Calculated properties

| compound | symmetry | method | result | experiment |
|---|---|---|---|---|
| kesterite-type Cu2ZnSnS4(100) on a tetragonal CaMoO4(001) substrate | - | r2SCAN+rVV10 with HSE06 band edges | valence offset (film less substrate) 2.84 eV; conduction offset (film less substrate) -0.65 eV | - |
| Ir3HfMg2 | Cmmm | r2SCAN | unscreened plasma energy of free electrons 5.69 eV; lowest plasmon 18.52 eV; plasmonic quality −ε1/ε2 at 633 nm 0.27; sunlight absorbed by an opaque piece 41 %; daylight through a 10 nm film 28 %; width of hyperbolic range 0.00 eV | - |
| sodium aluminum molybdate | C2/c | HSE06 | theoretical band gap 5.32 eV | optical gap 4.5 eV (monoclinic, ceramic, diffuse reflectance) |
| Cu2WSe4 | I-42m | r2SCAN+rVV10 | theoretical least direct gap 1.59 eV | - |
| Pb6Zr15N10 | P-3m1 | r2SCAN | density 8.95 g/cm³; energy above competing phases 56 meV/atom; cohesive energy 6.16 eV/atom; states at Fermi level 0.42 per eV per atom | - |
| ordered Hg0.5Zn0.5Te | Pmn2_1 | r2SCAN+rVV10 | vibrational free energy (50 K) 17 meV/atom; vibrational free energy (100 K) 8 meV/atom; vibrational free energy (200 K) -25 meV/atom; vibrational free energy (298 K) -69 meV/atom; vibrational free energy (600 K) -248 meV/atom; vibrational free energy (1000 K) -546 meV/atom | - |
| NaLi2N2H3 | Pm | r2SCAN | electron mass (at 7° from [10−1]) 0.43 m_e; electron mass (along b) 0.48 m_e; electron mass (at 20° from [101]) 0.59 m_e | - |
| Bi3In4SbO8 | R-3m | SevenNet-0 (machine-learned potential) | elastic Debye temperature 222.2 K | - |
| AuAg5Cl12 | P-1 | r2SCAN+rVV10 | volume 24.2 Å³ per atom | - |
| CaMnRhAsP | Imm2 | HSE06 | volume 16.1 Å³ per atom | - |
| Pt2NiSc3 | P-3m1 | r2SCAN | states at the Fermi level per eV per atom of its element (Sc 3d) 0.50; states at the Fermi level per eV per atom of its element (Ni 3d) 0.53; states at the Fermi level per eV per atom of its element (Pt 5d) 0.23 | - |
| Sn3HgPb2S6 | C2/m | HSE06 | onset of strong absorption (10 per μm) 1.253 eV; reflectance at 589 nm 48.57 %; refractive index at 589 nm 4.904; extinction coefficient at 589 nm 1.813; refractive index at 193 nm 0.961; extinction coefficient at 193 nm 2.012 | - |